Computed values

| formula | symmetry | system | theory | remark | a-axis lattice thermal conductivity of a single 100 nm grain [W m-1 K-1] | lattice thermal conductivity along the b axis within a single 100 nm grain [W m-1 K-1] | phonon thermal conductivity in the c direction inside one 100 nm grain [W m-1 K-1] |
|---|---|---|---|---|---|---|---|
| Ca2SiS4 | Pnma | at 300 K | r2SCAN | - | 1.7 | 2.6 | 3.7 |
| AlGaN<sub>2</sub> | I-42d | 600 K | r2SCAN | - | 17 | 17 | 18 |
| AgCu<sub>2</sub>Se<sub>4</sub>Ta | P-42m | 300 K | r²SCAN+rVV10 | - | 2.3 | 2.3 | 1.5 |
| Ge<sub>2</sub>O<sub>9</sub>Sr<sub>3</sub>Ti | P-3m1 | 300 K | r2SCAN | - | 6.7 | 6.7 | 6.2 |
| Co2B2O5 | P-1 | at 300 K | r²SCAN+U | - | 4.7 | 3.7 | 3.6 |
| O<sub>8</sub>TiV<sub>3</sub> | P1 | 300 K | r²SCAN+U | - | 6.4 | 4.9 | 4.8 |
| Mn2VO6 | P42/mnm | at 300 K | r²SCAN+U | - | 13 | 13 | 21 |
| FeMnOTe | P2<sub>1</sub>/m | 300 K | r2SCAN | metallic, and in good metals electrons carry most of the heat; the lattice part leaves out scattering by electrons, so may be too high | 1.3 | 3.7 | 1.1 |
| Mn<sub>2</sub>NiO<sub>24</sub>P<sub>6</sub>Ti<sub>3</sub> | R3 | 600 K | r²SCAN+U | - | 1.6 | 1.6 | 1.4 |
| wurtz-stannite Cu<sub>2</sub>FeS<sub>4</sub>Si | - | 300 K | r2SCAN | - | 2.6 | 2.4 | 2.8 |
| KLa<sub>2</sub>NbO<sub>6</sub> | C2/m | 600 K | r2SCAN | - | 2.0 | 2.2 | 1.6 |
| GaMnNd<sub>3</sub>S<sub>7</sub> | P6<sub>3</sub> | 300 K | r2SCAN | - | 1.0 | 1.0 | 1.7 |
| B<sub>8</sub>La<sub>2</sub>O<sub>15</sub> | P2/c | 600 K | r2SCAN | - | 3.3 | 3.8 | 3.9 |
| Ga<sub>2</sub>Se<sub>4</sub>Sr | Cccm | 600 K | r²SCAN+rVV10 | - | 1.6 | 0.87 | 0.81 |